Calculated properties

We ran r²SCAN on a dilute Ag solute in L10 NiPt (P4/mmm) (remark: it replaces Ni; with a chemical potential of -0.16 eV for the replaced atom) and found that its ΔH$_{sol}$ (elemental solute reference) is 0.60 eV.

We ran r²SCAN on dilute N at the B position in trinickel boride (Ni$_{3}$B) (Pnma) (remark: with a chemical potential of -0.97 eV for the replaced atom) and found that its ΔH$_{sol}$ (elemental solute reference) is 0.84 eV.

We ran r²SCAN on dilute B at the Se position in Ti$_{3}$Se$_{4}$ (C2/m) (remark: with a chemical potential of -1.81 eV for the replaced atom) and found that its ΔH$_{sol}$ (elemental solute reference) is 1.07 eV.

We ran r²SCAN on a dilute Si solute in Ba2ZrRuO6 (Fm-3m) (remark: it replaces Ru; with a chemical potential of -1.92 eV for the replaced atom) and found that its ΔH$_{sol}$ (elemental solute reference) is -6.09 eV.

We ran r²SCAN on a dilute Ca solute in Cu3Al (Pmmn) (remark: it replaces Al; with a chemical potential of -0.69 eV for the replaced atom) and found that its ΔH$_{sol}$ (elemental solute reference) is 1.23 eV.

When an isolated Mn impurity in La$_{3}$Ni$_{3}$Zn (Cmcm) is calculated with r²SCAN (remark: it replaces Zn; with a chemical potential of -0.55 eV for the replaced atom), the ΔH$_{sol}$ (elemental solute reference) is 0.14 eV.

When an isolated Ga impurity in LaIrSi (P2$_{1}$3) is calculated with r²SCAN (remark: it replaces Si; with a chemical potential of -1.7 eV for the replaced atom), the ΔH$_{sol}$ (elemental solute reference) is -0.71 eV.

We ran r²SCAN on an isolated Si impurity in Mo$_{2}$RuB$_{2}$ (Pnnm) (remark: it replaces B; with a chemical potential of -0.77 eV for the replaced atom) and found that its ΔH$_{sol}$ (elemental solute reference) is -0.05 eV.

We ran r²SCAN on an isolated Y impurity in Zr$_{2}$Fe$_{3}$Si (P6$_{3}$/mmc) (remark: it replaces Zr; with a chemical potential of -0.58 eV for the replaced atom) and found that its ΔH$_{sol}$ (elemental solute reference) is 0.36 eV.

When an isolated Mg impurity in Ca$_{2}$RhCu$_{3}$ (R-3m) is calculated with r²SCAN (remark: it replaces Ca; with a chemical potential of -0.38 eV for the replaced atom), the ΔH$_{sol}$ (elemental solute reference) is -0.32 eV.